{"compound": "C16H12N2O2", "space_group": "P-1", "method": "r²SCAN+rVV10", "elastic constant C11 [GPa]": 21.4, "elastic constant C12 [GPa]": 10.7, "elastic constant C13 [GPa]": 14.0, "elastic constant C22 [GPa]": 33.3, "elastic constant C23 [GPa]": 14.7, "elastic constant C33 [GPa]": 23.1}